Task: estimate the r2SCAN result for Mn3Sc3Se8 (R-3m).
Answer: magnetic moment 0.0 μB per atom

Task: estimate the r2SCAN+rVV10 result for InGeS (R-3m).
Answer: magnetic moment 0.0 μB per atom

Task: estimate the r2SCAN+rVV10 result for BeCdGe2P4 (I-4).
Answer: magnetic moment 0.0 μB per atom

Q: What does r2SCAN+rVV10 give for ordered ZnSe0.25S0.75 (Pmm2)?
A: The magnetic moment is 0.0 μB per atom.

Task: estimate the r2SCAN result for Sc4Pb2N (I4/mmm).
Answer: magnetic moment 0.1 μB per atom

Q: What does r2SCAN give for Fe2NiB2 (Cmmm)?
A: The magnetic moment is 0.0 μB per atom.

Q: What does HSE06 give for Gd7TaV7O29(BO3) (Cm) (remark: the magnetic order is undecided)?
A: The magnetic moment is 0.1 μB per atom.

Task: estimate the r2SCAN result for CuInO(PO4) (Pnma).
Answer: magnetic moment 0.0 μB per atom

Task: estimate the r2SCAN+U result for Sr3NiNb2O9 (P-3m1).
Answer: magnetic moment 0.0 μB per atom

Task: estimate the r2SCAN+rVV10 result for Cd3In4Se9 (C2).
Answer: magnetic moment 0.0 μB per atom

Q: What does r2SCAN+U give for hollandite-type AgMn4O8?
A: The magnetic moment is 1.0 μB per atom.

Q: What does PBEsol give for FeCo2Rh (Pmm2) (remark: not the ground state)?
A: The magnetic moment is 1.5 μB per atom.

Task: estimate the r2SCAN result for antiperovskite Co3SnC.
Answer: magnetic moment 0.6 μB per atom

Q: What does r2SCAN give for Ba4Sr3Mg (P4/mmm)?
A: The magnetic moment is 0.0 μB per atom.

Q: What does r2SCAN give for Mn2GaC MAX phase (P63/mmc)?
A: The magnetic moment is 0.0 μB per atom.

Task: estimate the r2SCAN result for NiCuAl (P-3m1).
Answer: magnetic moment 0.0 μB per atom

Task: estimate the r2SCAN+U result for CrZrVO6 (P42nm).
Answer: magnetic moment 0.3 μB per atom

Task: estimate the r2SCAN result for CaMnC (P4/nmm).
Answer: magnetic moment 0.0 μB per atom

Q: What does r2SCAN give for BaMg2RhGa (P4/mmm)?
A: The magnetic moment is 0.1 μB per atom.

Q: What does r2SCAN give for Co2MnIn (P4/mmm)?
A: The magnetic moment is 0.0 μB per atom.

Task: estimate the r2SCAN result for BaCu(PO4)F (P212121).
Answer: magnetic moment 0.1 μB per atom

Q: What does r2SCAN give for Hf2AlSi2 (Pbam)?
A: The magnetic moment is 0.0 μB per atom.

Task: estimate the r2SCAN result for Ba2CoN2 (C2/m).
Answer: magnetic moment 0.0 μB per atom

Q: What does r2SCAN give for Be2SiON2 (Cmc21)?
A: The magnetic moment is 0.0 μB per atom.

Q: What does r2SCAN give for Sc3Mn4Ge4 (Immm)?
A: The magnetic moment is 0.0 μB per atom.

Q: What does r2SCAN+U+rVV10 give for MoOF3 (Cm)?
A: The magnetic moment is 0.0 μB per atom.

Task: estimate the r2SCAN result for Y2MgCo2 (Immm).
Answer: magnetic moment 0.0 μB per atom

Q: What does LDA give for L12 Mn3Ir (Pm-3m)?
A: The magnetic moment is 0.2 μB per atom.

Task: estimate the LDA (VWN) result for Ni3Zn (Pm-3m).
Answer: magnetic moment 0.3 μB per atom

Task: estimate the r2SCAN+U result for ScAl2MoO6 (R-3m).
Answer: magnetic moment 0.0 μB per atom

Q: What does HSE06 give for RuPtNi2Ge2 (P4mm)?
A: The magnetic moment is 0.3 μB per atom.

Q: What does r2SCAN+U+rVV10 give for Ti2Br3Cl3 (Pm)?
A: The magnetic moment is 0.0 μB per atom.